CuO [P42/mmc]
functional: WC
volume of the conventional unit cell (4 atoms): 43.10 Å³

tugarinovite (MoO2)
functional: HSE06+D3
unit cell volume (Z = 4): 128.8 Å³
volume per atom: 10.73 Å³

GdBi3Fe4O12 [Pm]
functional: r²SCAN+U
volume of the unit cell: 238.2 Å³
number of formula units Z: 1

In2SeS [P-6m2]
functional: PET-OMAD-S+D3(BJ) (machine-learned potential)
conventional cell volume: 208.6 Å³
number of atoms in the cell: 8
volume per atom: 26.08 Å³

Nb2Zn3Al [P63/mmc]
functional: r2SCAN meta-GGA
cell volume (12 atoms): 179.2 Å³
volume per atom: 14.93 Å³

NiAuBi3 [P21/m]
functional: DFT-LDA
volume of the unit cell (Z = 2): 236.5 Å³

BeIn2Te4 [I-4]
functional: rev-vdW-DF2
unit cell volume: 445.2 Å³
number of formula units Z: 2
volume per atom: 31.80 Å³

SnSbTe2 [R-3m]
functional: r2SCAN meta-GGA
conventional cell volume (hexagonal axes): 376.2 Å³
number of atoms in the cell: 12

Ti4O3N [Pm-3m]
functional: r2SCAN meta-GGA
unit cell volume: 77.44 Å³
number of atoms in the cell: 8

In3GaN4 [P3m1]
functional: GFN1-xTB (tight binding)
cell volume: 129.0 Å³
number of formula units Z: 1

Al4AsP3 [P-43m]
functional: DFT-LDA
cell volume: 165.9 Å³
number of formula units Z: 1
volume per atom: 20.74 Å³

GaAlNP [P3m1]
functional: SevenNet-0 (machine-learned potential)
unit-cell volume: 60.59 Å³
number of formula units Z: 1
volume per atom: 15.15 Å³

TiRu3O8 [Immm]
functional: r2SCAN meta-GGA
unit-cell volume (Z = 2): 251.5 Å³
volume per atom: 10.48 Å³

Sn2Ge2Se3Te [P4/mmm]
functional: PET-OMAD-S (machine-learned potential)
volume of the unit cell: 201.4 Å³
number of formula units Z: 1
volume per atom: 25.18 Å³

layered alpha-LiAlO2
functional: DFT (PBEsol)
unit cell volume (hexagonal axes): 97.97 Å³
number of atoms in the cell: 12

wurtzite InSb
functional: DFT (PBE)
unit cell volume: 144.3 Å³
number of atoms in the cell: 4